| crystal | space group | system | method | result |
|---|---|---|---|---|
| CuZrTiO5 | P212121, orthorhombic | - | r2SCAN+U | mean Bader basin volume (Cu) 10.3 Å³; mean Bader basin volume (Zr) 10.1 Å³; mean Bader basin volume (Ti) 6.8 Å³; mean Bader basin volume (O) 12.3 Å³ |
| Ca5As8 | C2/m, monoclinic | - | r2SCAN+rVV10 | shear modulus 35.0 GPa; Young's modulus 85.2 GPa; Poisson ratio 0.22; density 4.07 g/cm³; hydrostatic bulk modulus 50.4 GPa; universal anisotropy index 0.46 |
| ordered Hf0.75Ti0.25O2 (112) | I-42m, tetragonal | terminated by 2 O over O, from the bulk band edges | HSE06 | surface ionization energy 8.4 eV |
| CdZnTeBr2 | Imm2, orthorhombic | - | r2SCAN with the gap of HSE06, with independent particles | film's extinction coefficient k at 193 nm 1.32; film's refractive index n at 193 nm 2.32 |